CsKSnSeS2 (C2/m) by r2SCAN+rVV10 -> elastic constant (C46) -0.9 GPa
MnTi3Se6 (R-3) by r2SCAN -> elastic constant (C15) 4.1 GPa